Au3SnP7 (P21/m), Si on the P site (SiP), 4f (0.17, 0.08, 0.83), growth limit minimizing the defect's ΔH_f by r²SCAN with HSE06 band edges => charge-state 0 formation energy (E_F at the VB maximum) 0.49 eV, charge-state -1 formation energy (E_F at the VB maximum) 0.50 eV
LaPt2Pb2 (P4/nmm) by PET-OMAD-S (machine-learned potential) (remark: without LO-TO splitting) => ω_max(Γ) 162 1/cm
Y2InBi (Cmcm) by r²SCAN+rVV10 => stiffness matrix element C44 24.4 GPa, stiffness matrix element C55 64.7 GPa, stiffness matrix element C66 23.5 GPa
Co2GaTaS6 (P-3m1) by r²SCAN+rVV10 => E_form -0.63 eV per atom
HgFeCl14 (C2) by r²SCAN+rVV10 => m_e* 18.00 m0
Y3Ni6Al2 (Im-3m), Sn substituting for Al, 1 in 8 by r²SCAN+SOC => substitution energy E_sub 0.43 eV
YInAl2 (P4/mmm) by r2SCAN meta-GGA => Y 4d orbital occupancy per atom 2.6, centre of gravity of the occupied Y 4d states with respect to the Fermi energy -2.44 eV, In 5s orbital occupancy per atom 1.0, centre of gravity of the occupied In 5s states with respect to the Fermi energy -6.16 eV, In 5p orbital occupancy per atom 2.0, centre of gravity of the occupied In 5p states with respect to the Fermi energy -3.41 eV
WMoI4 (Cmc21) by HSE06 hybrid DFT => theoretical electronic band gap 2.66 eV